K2SnBr6 [I4/m] (on the lattice of K2GeBr6) was studied in PBEsol, where its onset energy of strong light absorption (abs. coeff. 10/μm) equals 2.367 eV, its reflectance at 589 nm equals 17.81 %, its n at 589 nm equals 2.416, its imaginary part of the refractive index at 589 nm equals 0.300, its n at 193 nm equals 2.130 and its imaginary part of the refractive index at 193 nm equals 1.243. Al2CrMnRh4 [#123] was studied in r2SCAN, where its stiffness matrix element C11 equals 351 GPa, its stiffness matrix element C12 equals 97.2 GPa, its stiffness matrix element C13 equals 157 GPa, its stiffness matrix element C33 equals 297 GPa, its stiffness matrix element C44 equals 127 GPa and its stiffness matrix element C66 equals 75.8 GPa. AlAu2GaS4 [#82] was studied in OFR2, where its mean atomic volume equals 20.7 A^3/atom. Within r2SCAN, Ba5O10Ru2 [#20] is found to have a Ru-site Vzz of -1.72 ×10²¹ V/m², an asymmetry parameter of the electric field gradient at Ru of 0.38, an abs(CQ) for Ru of 19.1 MHz and a highest Ru NQR frequency of 5.58 MHz. A vacant As site in As2Ba2Mg [#36] (site 4a at 0 0.44 0.8, in the growth that favours it most) was studied in r²SCAN+rVV10 with HSE06 band edges, where its formation energy E_f of the defect with charge +2 for a Fermi level at the top of the valence band equals -0.76 eV, its formation energy E_f of the defect with charge +1 for a Fermi level at the top of the valence band equals -0.06 eV and its formation energy E_f of the defect with charge 0 for a Fermi level at the top of the valence band equals 1.38 eV. A vacant Sn site in AsCdPSn [#24] (in the growth that favours it most) was studied in r²SCAN+rVV10 with HSE06 band edges, where its formation energy with the Fermi level at midgap equals 1.59 eV. Within r²SCAN+rVV10, Si0.52Y0.21Mg0.17Al0.1O1.22N0.3 glass (remark: a learned potential made the glass) is found to have a mass per unit volume of 3.44 g/cm³. Within r²SCAN+rVV10 with HSE06 band edges, a vacant N site in C6H4Ag2N8 [#33] (site 4a at 0.15 0.28 0.47, in equilibrium with the phases into which the crystal would decompose) (remark: further charges may be stable; Its formation energy is below zero at every Fermi level, so either the crystal takes up this defect in bulk, or a competing phase that would limit it isn't listed) is found to have a formation energy with the Fermi level at midgap of -1.14 eV.